DFT results

RbLi2PbF5 (P4/mmm) | r2SCAN meta-GGA | ηQ(Pb) 0.00
Zr5Co (Cm) | r2SCAN meta-GGA | worst-axis resistivity scaling figure of merit ρ0 × λ 28.1 ×10⁻¹⁶ Ω m²
Mn3Pd12Ga (P4/mmm) | r2SCAN meta-GGA | V/N 14.8 A^3/atom
BaEuAg2Cu2Ge4 (C222), -1% uniaxial strain parallel to [001] | DFT (PBEsol) | longest Ge bond length in the first coordination shell 2.576 angstrom | strain averaged over the two transverse directions 0.325 %